Simulation summary

NaMn$_3$AlO$_8$ (R-3m, #166) | a learned potential, quasi-harmonic to first order, on a structure that the potential relaxed and DFT didn't | thermal expansion coefficient along the c axis at 300 K from a machine-learned potential: 4.3 ppm/K